DFT results

crystal, space group, case, method, remark, result
Tl3Cu2CrF9, C2/m, -, r2SCAN+U, -, Vzz at the Cu nucleus -10.5 ×10²¹ V/m²; quadrupole asymmetry parameter for copper 0.01; unsigned quadrupole coupling constant (QCC) of Cu 55.7 MHz; highest-frequency Cu NQR line 27.8 MHz; Vzz at the Cr nucleus -2.20 ×10²¹ V/m²; quadrupole asymmetry parameter for chromium 0.03
Ta2Rh5Ga intermetallic, #55, -, r2SCAN, -, unscreened Drude plasma energy 1.71 eV; lowest of the three principal unscreened plasma energies 1.47 eV; lowest-energy plasmon 14.39 eV; αs (opaque sample) 44 %; visible light transmission (VLT) through a 10 nm film 13 %; hyperbolic spectral bandwidth Δ(ħω) 0.00 eV
yttrium iron iridium silicide YFeIrSi2, #119, "Al substitutional on Fe, substitution level 1/5", r2SCAN+rVV10, -, density of states within about 0.4 eV of the Fermi energy 0.443 states/eV per atom
C11H11F2NO3, #4, -, r2SCAN+rVV10, -, E(VB) − E(VB−1) 0.00 eV
ordered In1.25Ga0.25Al0.5O3, #1, +2% (100) biaxial strain, PBEsol, -, total energy per atom referenced to zero strain 6.670 meV atom⁻¹; mean in-plane normal stress in the tension-positive convention 4.513 GPa
Na4Sn4(C2O4)3F6, #2, -, r2SCAN, -, electron effective mass m* 5.10 m0
barium titanium selenide Ba2TiSe4, #11, -, r2SCAN+rVV10, -, Vzz at the Ti nucleus 1.26 ×10²¹ V/m²; quadrupole asymmetry parameter for titanium 0.45; unsigned quadrupole coupling constant (QCC) of Ti 7.52 MHz; highest-frequency Ti NQR line 1.58 MHz
monolayer MoTe2/Y(0001) interface, -, -, r2SCAN+rVV10 with HSE06 band edges, "this method failed a lab check: a barrier's change between two contacts, against spectra", n-type barrier height 0.703 eV; p-type barrier height 0.673 eV
ordered SiSe1.5S0.5, #8, "Al substitutional on Si, growth conditions most conducive to defect formation", r2SCAN+rVV10 with HSE06 band edges, further charges may be stable, formation energy E_f of the defect with charge 0 for a Fermi level at the top of the valence band 0.75 eV; formation energy E_f of the defect with charge -1 for a Fermi level at the top of the valence band 1.73 eV
Ca17CuMo5ReO36(1-20) surface, #1, -, r2SCAN, -, γ_surf 0.96 J/m²
Sc4Mg5In, C2/m, -, r2SCAN, -, shear modulus μ 32.2 GPa; modulus of elasticity in tension 80.2 GPa; Poisson ratio (ν) 0.25; crystallographic density Dx 3.04 g/cm3; bulk modulus −V(∂P/∂V) 52.7 GPa; AU 3.8
ordered Zr0.8Ti0.2C, #139, -, r2SCAN, -, computed energy band gap 0.00 eV